Calculated properties

1. Si2Se3 (#1): r2SCAN+rVV10 magnetic moment per formula unit 0.00 μB
2. UAuC2 (#129): r2SCAN (remark: another spin order may be lower) net magnetic moment 2.37 μB per formula unit
3. Zr3TiAs2 (#31): r2SCAN (remark: the magnetic order is undecided) net moment per formula unit 0.00 μB
4. PtPd2Co3Si3 (#38): revTPSS (remark: another spin order may be lower) total magnetic moment 2.44 μB per formula unit
5. TlCa2BiTe4 (#65): r2SCAN+rVV10 total magnetic moment per formula unit 0.00 μB
6. KMnBr3 (Pnma): r2SCAN+U+rVV10 magnetic moment per formula unit 0.00 μB
7. LiEuPSe4 (#40): PBEsol (remark: in its own antiferromagnetic order) total spin moment 0.00 μB per formula unit
8. Cs2TlAs3P4 (#36): r2SCAN+rVV10 magnetic moment 0.00 μB/formula unit
9. Ni8In (#139): r2SCAN magnetic moment 4.20 μB per formula unit
10. CaBe2P2 (P-3m1): r2SCAN total magnetization per formula unit 0.00 Bohr magnetons
11. NiAl5O6(OH)6 (#26): r2SCAN+U (remark: the magnetic order is undecided) total magnetic moment 1.00 μB per formula unit
12. Mn4Co2GaAl (#1): r2SCAN net moment per formula unit 16.93 μB
13. CsSmMgTe3 (#63): PBE (remark: 4f moments left out) total magnetic moment per formula unit 0.00 μB
14. Ir2Co3Rh (#25): LDA (remark: another spin order may be lower) net moment 4.55 μB/formula unit
15. K2RuO4 (C2/m): r2SCAN magnetic moment 0.00 μB per formula unit
16. Zr3NiN (#63): r2SCAN magnetic moment 0.00 μB per formula unit
17. Zr2Nb4Pb (#139): r2SCAN net moment 0.00 μB/formula unit
18. anti-ThCr2Si2-type Gd2BiO2: HSE12s (remark: other calculations of this phase find no net moment) total magnetic moment 14.03 μB per formula unit
19. RuFe2Ni (P4/mmm): PBEsol (remark: another spin order may be lower) net magnetic moment 5.11 μB/formula unit
20. BaFe2Al3 (Cmcm): r2SCAN magnetic moment 0.00 μB/formula unit
21. Sr3NiAs2O9 (#164): optB88-vdW (remark: another spin order may be lower) magnetic moment 2.07 μB/formula unit
22. Mn5Rh4Au4Sn (#129): r2SCAN magnetic moment per formula unit 4.89 μB
23. Y2Mn3RuGe4 (P-4m2): r2SCAN total magnetic moment per formula unit 3.11 μB
24. CrPd8 (#139): r2SCAN magnetic moment 0.00 μB/formula unit
25. Ti5FeSb2 (#140): r2SCAN (remark: the magnetic order is undecided) total magnetic moment 2.46 μB/formula unit
26. MnFeCoNi (#119): HSE06 (remark: doubtful: it relaxed to a cell whose proportions differ from the given one's by over 8%; another spin order may be lower) total magnetic moment per formula unit 9.56 μB
27. NaVN2 (#166): r2SCAN net magnetic moment 0.00 μB/formula unit
28. Fe2Co21B6 (#225): r2SCAN magnetic moment 36.65 μB per formula unit
29. rock-salt CaTe (#225): r2SCAN+rVV10 magnetic moment 0.00 μB/formula unit
30. Ta4Re3Si (I4/mcm): r2SCAN magnetic moment 0.00 μB/formula unit
31. MnCo3Ga2 (Cmmm): r2SCAN total magnetic moment per formula unit 0.00 μB
32. zinc-blende CrS: r2SCAN (remark: the magnetic order is undecided) net magnetic moment 0.00 μB per formula unit